Calculated properties

r²SCAN run on Nb₂ReRuAu₂ (001) surface [Pmma, #51] (remark: on (001), next to Au) finished: dissociative adsorption barrier of gas-phase O₂ (r2SCAN) = 1.69 eV, energy of the O₂ dissociation transition state with the r2SCAN functional = 1.69 eV, adsorption energy ΔE_ads of O₂ dissociated into neighboring fragments, calculated with r2SCAN = 1.29 eV